With r²SCAN, we obtain for MoCo5Ga4 [P4/mmm] an energy above the ground-state hull of 30 meV per atom, a cohesive energy per atom of 4.20 eV per atom, a density of states at the Fermi level of 0.27 per eV per atom, a bare linear specific-heat coefficient γb of 6.3 mJ/(mol K²) and a D_calc of 9.24 g/cc.